{"formula": "orthorhombic Ba2 Ca1 O3", "sg": "Immm", "xc": "r2SCAN+D4", "cell volume V (12 atoms) [Å³]": 222.8}
{"formula": "zincblende AgBr", "xc": "PBEsol+D3(BJ)", "unit cell volume (8 atoms) [Å³]": 223.4}
{"formula": "hexagonal Hf1 Ti3", "sg": "P-6m2", "xc": "RPBE", "unit cell volume [Å³]": 76.95, "number of formula units Z": 1}
{"formula": "orthorhombic Ag1 Co3", "sg": "Imm2", "xc": "PBEsol", "unit cell volume [Å³]": 192.4, "number of atoms in the cell": 16}
{"formula": "monoclinic Ca3 Sb4 Y2", "sg": "P21/c", "xc": "r2SCAN", "unit-cell volume (18 atoms) [Å³]": 539.1}
{"formula": "triclinic C6H3O3NI2", "sg": "P-1", "xc": "r2SCAN+rVV10", "volume of the unit cell [Å³]": 421.5, "number of atoms in the cell": 30}
{"formula": "hexagonal Be2 W1", "sg": "P6/mmm", "xc": "r2SCAN", "volume of the unit cell (Z = 1) [Å³]": 30.42, "volume per atom [Å³]": 10.14}
{"formula": "orthorhombic Ge1 O2", "sg": "Fddd", "xc": "PBEsol", "volume of the conventional unit cell (Z = 8) [Å³]": 252.3, "volume per atom [Å³]": 10.51}
{"formula": "cubic La2O3", "sg": "Ia-3", "xc": "vdW-DF2", "volume of the conventional unit cell [Å³]": 1565, "number of formula units Z": 16}
{"formula": "orthorhombic Cu2 Lu1 Mg1", "sg": "Amm2", "xc": "HSE06", "unit cell volume (8 atoms) [Å³]": 152.7, "volume per atom [Å³]": 19.09}
{"formula": "tetragonal Ag1 Al1 Te2", "sg": "I-42d", "xc": "HSEsol", "unit cell volume (Z = 4) [Å³]": 477.0, "volume per atom [Å³]": 29.81}
{"formula": "triclinic As1 Fe2 S2 Sb1", "sg": "P-1", "xc": "MACE-MPA-0 (machine-learned potential)", "conventional cell volume (12 atoms) [Å³]": 185.6}